orthorhombic Ag₅PS₄Cl₂ (space group Amm2) / r²SCAN+SOC / valence-band spin splitting 0.00 meV / valence-band spin-splitting coefficient α 0.07 eV Å / spin-splitting energy ΔE (CB) 0.00 meV
K3Ce2NpN6 (space group C2/m) / r²SCAN+SOC / valence-band spin splitting 0.00 meV / valence-band spin-splitting coefficient α 0.00 eV Å / spin-splitting energy ΔE (CB) 0.00 meV / conduction band spin splitting parameter αc 0.00 eV Å
Cs2AgNbO4 (space group I-4) / r²SCAN+SOC / valence-band spin splitting 110 meV / spin-splitting energy ΔE (CB) 0.00 meV
triclinic Ca₁₀Al₆Si₁₃N₃₀ (space group P1) / r²SCAN+SOC / valence-band spin splitting 1 meV / spin-splitting energy ΔE (CB) 0.00 meV